First-principles data

When MgAgAs-type TiPtGe is calculated with r2SCAN+rVV10, the G is 68 GPa and the E-modulus is 181 GPa.